Computed values

tetragonal SnAlPt<sub>2</sub>Ca in P4/nmm by r2SCAN meta-GGA → unit cell volume 203.2 Å³, number of atoms in the cell 10, volume per atom 20.32 Å³
cubic Ag<sub>5</sub>La in F-43m by MACE-MPA-0 (machine-learned potential) → conventional cell volume 507.2 Å³, number of formula units Z 4, volume per atom 21.14 Å³
cubic Y<sub>4</sub>O in Pm-3m by BEEF-vdW → unit cell volume 122.4 Å³, number of atoms in the cell 5
rhombohedral IrCa<sub>3</sub>NaO<sub>6</sub> in R-3c by r2SCAN meta-GGA → unit cell volume (hexagonal axes) 820.4 Å³, number of atoms in the cell 66
cubic AuBiF<sub>6</sub> in Fm-3m by SOGGA → volume of the conventional unit cell 641.2 Å³, number of atoms in the cell 32
Bi3ScO6 in R-3 by r2SCAN+rVV10 → unit-cell volume (hexagonal axes) 947.4 Å³, number of formula units Z 6
tetragonal AgCaSi<sub>3</sub> in I4mm by DFT (PBEsol) → cell volume (10 atoms) 183.5 Å³
monoclinic Al<sub>6</sub>Cu<sub>2</sub>Ir<sub>5</sub>Co in Pm by MACE-MPA-0 (machine-learned potential) → unit cell volume 196.7 Å³, number of formula units Z 1
tetragonal Al<sub>8</sub>Mg<sub>4</sub>Bi<sub>2</sub>Te<sub>13</sub> in I-4 by r2SCAN+rVV10 → volume of the conventional unit cell 1740 Å³, number of formula units Z 2
tetragonal K<sub>2</sub>Rb<sub>2</sub>OBr<sub>2</sub> in I4/mmm by HSE06 hybrid DFT → cell volume 475.9 Å³, number of atoms in the cell 14, volume per atom 33.99 Å³
Li2Cu2TeO6 in C2/m by SevenNet-0 (machine-learned potential) → unit cell volume 250.1 Å³, number of formula units Z 2
monoclinic AlYSc<sub>4</sub>N<sub>6</sub> in C2/m by SevenNet-l3i5 (machine-learned potential) → cell volume V (24 atoms) 279.6 Å³, volume per atom 11.65 Å³